At the hybrid DFT (HSE06) level, hexagonal Co2Si (P63/mmc, #194) shows a cell volume V (Z = 2) of 60.98 Å³.